Computed values

| crystal | space group | system | method | remark | result |
|---|---|---|---|---|---|
| monoclinic La3Ge2Si4 | #12 | - | r2SCAN | - | states at the Fermi level per eV per atom of its element (La 5d) 0.54; states at the Fermi level per eV per atom of its element (La 4f) 0.18; states at the Fermi level per eV per atom of its element (Ge 4s) 0.084; states at the Fermi level per eV per atom of its element (Ge 4p) 0.30; states at the Fermi level per eV per atom of its element (Si 3p) 0.31 |
| Fe4Co3 | I4/mmm | at 12 GPa | PBEsol | - | lattice constant a 2.751 Å; lattice constant c 19.32 Å; density 9.086 g/cm³; mean distance to the nearest neighbour 2.384 Å; shortest distance from Co to its first shell of neighbours 2.381 Å; longest distance from Co to its first shell of neighbours 2.388 Å |
| monoclinic BeP2O6 (beryllium metaphosphate) | #14 | T = 300 K | r2SCAN | - | lattice thermal conductivity within one 100 nm grain (a) 2.6 W/(m K); lattice thermal conductivity within one 100 nm grain (b) 2.9 W/(m K); lattice thermal conductivity within one 100 nm grain (c) 4.3 W/(m K) |
| LiCe(BH4)3Cl | I-43m | - | r2SCAN shifted to the HSE06 gap | - | onset of direct absorption at 10 per μm 7.03 eV; direct absorption at 589 nm 0.00 per μm; efficiency of an ideal solar cell 0.5 μm thick by direct absorption 0.0 % |
| YbPuO4 | R-3m | - | r2SCAN | - | electron density of states mass 9.8 m_e; effective density of conduction states at 300 K 7.7e+20 per cm³; distance to the next conduction band of its spin 0.65 eV; distance to the conduction bottom of the other spin 1.49 eV; hole mass 2.0 m_e; hole density of states mass 2.2 m_e |
| β-Na2S2 | P63/mmc | - | r2SCAN + spin-orbit coupling | - | undoped conductivity over relaxation time (900 K) 0.00049 ×10¹⁸ per Ω m s |
| orthorhombic Cs2Ni3S4 | #69 | T = 300 K | r2SCAN | - | lattice thermal conductivity 2.9 W/(m K); isotopically pure lattice thermal conductivity 3.0 W/(m K); lattice thermal conductivity in 100 nm grains 2.4 W/(m K); lattice thermal diffusivity 1.9 mm²/s; isochoric heat capacity 1.53 MJ/(m³ K); heat capacity weighted anharmonic linewidth percent of frequency 1.3 |
| monoclinic Pb2Pt3O8 | #12 | - | r2SCAN+rVV10 | - | formation energy -0.86 eV/atom |
| rhombohedral ScC3Bi4 | #166 | - | r2SCAN+rVV10 | - | volume 22.5 Å³/atom |
| hexagonal Gd2Ni12As7 | #174 | - | r2SCAN | - | magnetic moment 0.01 μB/atom |
| rhombohedral LaRh3Si7 | #167 | - | r2SCAN | - | wavelength (dip in reflectance) 700 nm; reflectance (dip in reflectance) 47 % |
| monoclinic La2ZnAl2 | #12 | - | r2SCAN | - | log moment slope with log volume 2.16; hydrostatic bulk modulus 52.6 GPa |
| trigonal NdHoGeCl2 | #156 | - | r2SCAN+rVV10 shifted to the HSE06 gap | - | refractive index at 589 nm (across c) 1.80; refractive index at 589 nm (along c) 3.16 |
| orthorhombic Ca2TiO4 | #70 | T = 300 K | r2SCAN | - | frequency below which heat is carried in 100 nm grains (50%) 93 cm-1; frequency below which heat is carried in 100 nm grains (90%) 252 cm-1 |
| C6H9O9P3 | P-1 | - | r2SCAN+rVV10 | - | electron mass (at 12° from [1−1−1]) 1.7 m_e; electron mass (at 12° from [111]) 2.5 m_e; electron mass (at 6° from [01−1]) 44 m_e |
| orthorhombic Ca2Au3In4Si2 | #65 | - | Eliashberg theory (on r2SCAN's linear response, with PBEsol's spin-orbit correction) | - | Sommerfeld coefficient γ in r2SCAN, with any correction for spin-orbit coupling 14.26 mJ/(mol K²); superconducting temperature by anisotropic Eliashberg theory in r2SCAN, with any correction for spin-orbit coupling 1.7 K; electron-phonon coupling λ 0.527; superconducting temperature by isotropic Eliashberg theory in r2SCAN, with any correction for spin-orbit coupling 1.0 K; spread of the superconducting gap over the Fermi surface in r2SCAN, with any correction for spin-orbit coupling 115 %; London penetration depth without defects in r2SCAN, with any correction for spin-orbit coupling 49 nm |
| hexagonal MgNH (magnesium imide) | #175 | (10-10)-oriented surface, H-terminated, with MgN beneath | r2SCAN | - | outer atoms move out from slab middle (H) 0.34 Å |
| trigonal GaGeSb | #164 | - | r2SCAN+rVV10 | - | rise of the highest Raman-active line for 1% of linear compression 10.3 cm⁻¹ |
| BaSrFe4O8 | Imm2 | - | r2SCAN+U | - | electron mass (along a) 12 m_e; electron mass (along c) 13 m_e |
| orthorhombic Ti3RuO8 | #71 | - | r2SCAN | - | elastic constant (C11) 437 GPa; elastic constant (C12) 152 GPa; elastic constant (C13) 206 GPa; elastic constant (C22) 505 GPa; elastic constant (C23) 32.4 GPa; elastic constant (C33) 472 GPa |
| Ta6AgAu3 | Amm2 | - | PBEsol | - | density of states within about 0.4 eV of the Fermi level 0.588 states/eV per atom; shear modulus (Hill average) 75.15 GPa; Young's modulus (Hill average) 201.3 GPa; highest zone-centre vibration of the computed cell 182.8 cm⁻¹; energy of mixing from Ta3Au2 and Ta3Ag2 in the I4/mmm structure -4.518 meV/atom; Poisson's ratio (Hill average) 0.339 |
| monoclinic Y6P3TeS2 | #12 | - | PBEsol | - | formation energy -1.84 eV/atom |
| trigonal CsNaSn2Sb2 | #164 | - | SevenNet-l3i5 (machine-learned potential) | without LO-TO splitting | highest zone-center phonon 124 cm-1 |
| MoSe2(0001) with an InS(010) overlayer | - | - | r2SCAN+rVV10 | - | work of separation 0.270 J/m²; shortest distance across 3.49 Å; interface dipole 0.170 eV |
| EuNiIn4 | Cmcm | - | r2SCAN | - | formation energy -0.43 eV/atom |
| GaSe monolayer/Mo(110) interface | - | - | r2SCAN+rVV10 with HSE06 band edges | this method failed a lab check: a barrier's change between two contacts, against spectra | electron barrier 0.974 eV; hole barrier 2.01 eV |
| tetragonal Ca2RhSn8 | #123 | - | r2SCAN | - | shear modulus 26.6 GPa; Young's modulus 69.6 GPa; Poisson ratio 0.31; density 6.81 g/cm³; hydrostatic bulk modulus 59.6 GPa; universal anisotropy index 0.07 |
| orthorhombic Ga2Al4O8(O2) | #58 | (110)-oriented surface | r2SCAN | - | surface energy 1.14 J/m2 |
| P6/mmm MgB2(10-10) on C2/m CuNbO3(110) | - | - | r2SCAN+rVV10 | - | shortest distance across 1.35 Å; interface dipole -1.00 eV |
| C6H6CaCl2N2O | Pc | electrons | r2SCAN + spin-orbit coupling | - | highest power factor over relaxation time (300 K) 5.1 ×10¹⁰ W/(m K² s) |
| CsAuCl3(112) with a V2AlC(0001) overlayer | - | - | r2SCAN+rVV10 | this method failed a lab check: work of separation | work of separation 2.97 J/m² |
| trigonal PtSeS | #156 | T = 300 K | r2SCAN+rVV10 | - | lattice thermal conductivity 56 W/(m K); isotopically pure lattice thermal conductivity 59 W/(m K); lattice thermal conductivity in 100 nm grains 22 W/(m K); lattice thermal diffusivity 29 mm²/s; isochoric heat capacity 1.91 MJ/(m³ K); heat capacity weighted anharmonic linewidth percent of frequency 0.30 |